Computed values

formula  space group  theory  remark  result
VZn2Ge  P4/mmm  PBE  -  volume of the conventional unit cell 57.85 Å³; number of atoms in the cell 4
Ba6Bi2SbAt3  C2/m  r²SCAN+rVV10  -  volume of the conventional unit cell (Z = 2) 1133 Å³
CrFe3Ir4  I4/mmm  PET-OMat-S (machine-learned potential)  -  volume of the conventional unit cell (16 atoms) 201.9 Å³; volume per atom 12.62 Å³
Cs4MgI6  R-3c  r²SCAN  -  volume of the conventional unit cell (hexagonal axes) 3318 Å³; number of atoms in the cell 66
CdI2-type stannic selenide  -  PET-MAD-S 1.6+D3(BJ) (machine-learned potential)  -  volume of the conventional unit cell 78.26 Å³; number of formula units Z 1; volume per atom 26.09 Å³
tetragonal SrCuO2  -  MACE-MPA-0 (machine-learned potential)  -  volume of the conventional unit cell (4 atoms) 54.36 Å³
ordered Mg0.5Zn0.5La2Ag  R-3m  PBEsol  -  volume of the conventional unit cell (hexagonal axes, 24 atoms) 645.0 Å³
AgMg2AlSe4  I-42m  r²SCAN+rVV10  -  volume of the conventional unit cell 402.6 Å³; number of atoms in the cell 16
Ta2TiNi  P4mm  MACE-MPA-0 (machine-learned potential)  -  volume of the conventional unit cell (Z = 1) 63.71 Å³
Li2MgI4  Imma  HSE06  -  volume of the conventional unit cell (Z = 4) 850.1 Å³; volume per atom 30.36 Å³
elemental tin (Sn)  P63/mmc  GFN1-xTB (tight binding)  -  volume of the conventional unit cell (8 atoms) 275.8 Å³
indium trifluoride (InF3)  R-3m  PET-MAD-S 1.6 (machine-learned potential)  -  volume of the conventional unit cell (hexagonal axes) 211.7 Å³; number of formula units Z 3
SrAlGaGe2  I-4m2  PET-MAD-S 1.6 (machine-learned potential)  doubtful: it relaxed to a cell whose proportions differ from the given one's by over 8%  volume of the conventional unit cell 222.8 Å³; number of formula units Z 2
Zr4N3  R-3m  r²SCAN  -  volume of the conventional unit cell (hexagonal axes, Z = 3) 291.5 Å³
RbGd2AgS4  Cmcm  r²SCAN+rVV10  -  volume of the conventional unit cell (32 atoms) 793.6 Å³; volume per atom 24.80 Å³
Na4Li2CdBr8  I4/mmm  PBEsol  -  volume of the conventional unit cell (30 atoms) 772.4 Å³